Simulation summary

scandium cobalt boride (ScCoB2) [Pnma]
functional: r²SCAN
bulk modulus: 202 GPa